Computed values

RPBE run on Ba5TeS4 (R-3m), compare: mixture finished: RPBE equilibrium volume = 36.58 Å³/atom, RPBE formation energy = -2.000 eV/atom
RPBE run on BaAg2Al3 (P6/mmm, no. 191), compare: elements finished: RPBE equilibrium volume = 22.55 Å³/atom, RPBE formation energy = -0.236 eV/atom
RPBE run on Co3In2O8 (C2/m, no. 12), compare: mixture finished: RPBE equilibrium volume = 11.08 Å³/atom, RPBE formation energy = -1.041 eV/atom, maximum local magnetic moment (RPBE) = 0.34 Bohr magnetons